DFT results

Zn$_{3}$BeTe$_{4}$ (P$\bar{4}$3m), zinc on the tellurium site by r2SCAN+rVV10 with HSE06 band edges → (−1/−2) thermodynamic transition level above the valence band edge 1.85 eV, (−1/−2) thermodynamic transition level below the conduction band edge 0.92 eV
Ta$_{5}$Rh (C2/m) by r2SCAN meta-GGA → DOS(E$_{F}$) (with SOC) 0.56 per eV per atom, E$_{coh}$ (SOC) 7.39 eV atom⁻¹
Cs$_{2}$PbCl$_{2}$At$_{2}$ (I4/mmm), neutral interstitial hydrogen atom, 35-atom simulation cell by DFT (PBEsol) → net spin magnetisation per cell 1 μ_B, largest on-site spin moment 0.711 μ_B
Na$_{4}$Sr$_{3}$As$_{4}$ (Immm) by HSE06 hybrid DFT → calculated E$_{g}$^dir 0.69 eV, calculated E$_{gap}$ with SO coupling 0.40 eV, calculated direct band gap with SOC 0.61 eV
Sr$_{4}$GaGe$_{3}$ (Pmm2) by r2SCAN meta-GGA → g(E$_{F}$) 0.25 per eV per atom
Mn$_{3}$CoPd$_{2}$ (P4/mmm) by r2SCAN meta-GGA → elastic shear modulus 74 GPa, Young's modulus of elasticity 191 GPa
V4W3Mo4 (I4/mmm) by r2SCAN meta-GGA → bulk modulus 256 GPa
Sc$_{4}$Ni$_{2}$Pd (R$\bar{3}$m) by r2SCAN meta-GGA → PDOS(E$_{F}$) of scandium 3d orbitals per eV per atom of Sc 0.69, PDOS(E$_{F}$) of nickel 3d orbitals per eV per atom of Ni 0.41, PDOS(E$_{F}$) of palladium 4d orbitals per eV per atom of Pd 0.18
Nowotny–Juza lithium zinc arsenide, -1% uniaxial deformation along [110] by r2SCAN meta-GGA → calculated lowest direct bandgap 1.220 eV [lab value: unstrained LiZnAs (F-43m): band gap 1.51 eV]
Zr$_{2}$N$_{2}$Te (P6$_{3}$/mmc), +1% equibiaxial strain in (0001) by PET-MAD-S 1.6 (machine-learned potential) → E(ε) − E(0) 2.861 meV/atom, ⟨σ$_{∥}$⟩ (tension positive) 2.693 GPa
KLiS(001) surface (P4/nmm) by r2SCAN+rVV10 → surface formation energy 0.3 J/m^2
Sc2Rh5GaB2 (P4/mbm), (110) surface, ending in half a plane of Ga over ScRh2 by r2SCAN meta-GGA → out-of-plane displacement of outer gallium atoms (positive away from the slab centre) -0.19 angstrom